| formula | symmetry | case | theory | calculated band gap [eV] |
|---|---|---|---|---|
| monoclinic Zn2ScPd2 | C2/m | constrained to the Mg2ScPd2 lattice | HSE12 | 0.00 |
| hexagonal RhTe | P6_3/mmc | - | r²SCAN | 0.00 |
| monoclinic K2Cd2STe2 | C2/m | - | GGA-PBEsol | 1.51 |
| K2LiCrCl6 | P-3m1 | - | HSE | 4.10 |